Within GGA-PBE, HoAu$_3$ (space group Pmmn) (remark: 4f moments left out) is found to have a M$_{tot}$ of 0.00 μB per formula unit.

Within r²SCAN+rVV10, NbTe$_3$I (space group C2/c) is found to have a total magnetic moment of 0.00 μB per formula unit.

Within r²SCANh, K$_3$B$_5$O$_8$(OH)$_2$ (space group Fdd2) is found to have a magnetic moment of 0.00 μB/formula unit.

Within r²SCAN, Mg$_2$CdSe$_3$ (space group Cmc2$_1$) is found to have a magnetic moment of 0.00 μB/formula unit.

CuI (space group Fm$\bar{3}$m) was studied in r²SCAN, where its M$_{tot}$ equals 0.00 μB per formula unit.

Within r²SCAN, Co$_2$CrGa Heusler alloy is found to have a net magnetic moment of 3.10 μB per formula unit.

CsMnF$_2$ (space group Cmcm) was studied in r²SCAN+U (remark: the magnetic order is undecided), where its total spin moment equals 4.4 μB/formula unit.

Within r²SCAN+D3, ArCl$_2$ (space group Ibam) is found to have a total magnetic moment of 0.00 μB/formula unit.